Simulation summary

Crystal  Space group  Functional  Unit cell volume (Z = 1) [Å³]
trigonal Pt7Zn2  P-31m  DFT (r2SCAN)  133.8